formula  space group  theory  result  measured
Ca₄Ga₂N₃H  P4mm, No. 99  r²SCAN+rVV10  formation energy per atom -0.87 eV atom⁻¹  -
HfTaN₂  P6̄m2, No. 187  WC  density of states within about 0.2 eV of the Fermi energy 0.318 states/eV per atom; mean Fermi speed 5.004 10⁵ m/s  -
Cs2TeSeS  Pnma  r²SCAN+rVV10  theoretical E_gap 1.27 eV  -
InCl  Cmcm  r²SCAN+rVV10  density 4.44 g cm⁻³; E_compound − E_competing phases 7 meV atom⁻¹; energy of cohesion 2.98 eV atom⁻¹  density = 4.07 g/cm³ (α (red, orthorhombic)); InCl (P213): cohesive energy = 2.95 eV per atom